Calculated properties

DFT-r2SCAN predicts that clinoenstatite-type magnesium metagermanate (T/K = 300) has a lattice thermal conductivity of 13 W/(m K), an isotopically pure lattice thermal conductivity of 13 W/(m K), a lattice thermal conductivity in 100 nm grains of 7.4 W/(m K), a lattice thermal diffusivity of 4.7 mm²/s, an isochoric heat capacity of 2.72 MJ/(m³ K) and a heat capacity weighted anharmonic linewidth percent of frequency of 1.1.
DFT-r2SCAN predicts that Sr₂BiVO₆ in Cmc2₁ (T/K = 300) has a lattice thermal conductivity (a) of 1.6 W/(m K), a lattice thermal conductivity (b) of 0.81 W/(m K) and a lattice thermal conductivity (c) of 2.6 W/(m K).